Simulation summary

r2SCAN+D3(BJ) run on BeZn₃Te₂S₂ (No. 5) finished: mean electronic dielectric constant ε∞ = 6.652, orientationally averaged refractive index in the long-wavelength limit = 2.579
r²SCAN run on Ba₅GaSi₂ (No. 140) finished: volumetric mass density = 4.29 g/cm^3
r²SCAN run on MnRh2Pt (P4/mmm) finished: shear modulus μ = 114 GPa, Young modulus = 291 GPa, Poisson ratio = 0.28, volumetric mass density = 13.4 g/cm^3, hydrostatic bulk modulus = 222 GPa, universal anisotropic index = 0.58
MACE-MPA-0 (machine-learned potential) run on BaSrMnWO6 (F-43m) finished: ω_max(Γ) of the simulation cell = 792.6 cm-1
CAM-B3LYP run on LiS (P63/mmc) finished: theoretical min. direct gap = 5.254 eV
r²SCAN run on Au₁₄ZnGa (No. 65) finished: N(EF) with SOC = 0.33 per eV per atom
r²SCAN run on Sc₄MgRh (No. 216) finished: Sc 3d electron count per atom (filled states) = 1.8, occupied Sc 3d band centre relative to EF = -1.29 eV, Rh 4d electron count per atom (filled states) = 8.5, occupied Rh 4d band centre relative to EF = -2.96 eV
HSE06 run on amorphous Ta2O5, Nb on Ta's site (remark: this method failed its lab check; a learned potential made the glass; often metastable) finished: σ of ε(-1/-2) − E_VBM over sites = 0.25 eV
r²SCAN run on alpha-zinc borate phosphate finished: rms displacement of Zn along the a axis at 298 K = 0.089 angstrom, √⟨u_b²⟩ of Zn at 298 K = 0.095 angstrom, Zn c-axis RMS displacement at 298 K = 0.092 angstrom, rms displacement of B along the a axis at 298 K = 0.074 angstrom, √⟨u_b²⟩ of B at 298 K = 0.093 angstrom, B c-axis RMS displacement at 298 K = 0.075 angstrom
r2SCAN + spin-orbit coupling run on C₁₆H₁₁N₃ (No. 2) finished: r2SCAN band gap with spin-orbit coupling = 3.18 eV
r²SCAN run on Sc₃Pd₂In₄ (No. 174), neutral palladium-on-scandium antisite, 27 atoms/cell finished: displacement d_max of the most displaced host atom = 0.209 angstrom
r²SCAN run on Sr₂Rh₃ZnSn₄ (No. 115) finished: σ_abs/V for a small spherical nanoparticle in water at λ = 400–700 nm = 30 μm²/μm³, σ_abs/V for a small spherical nanoparticle in water at λ = 700–1350 nm = 6.3 μm²/μm³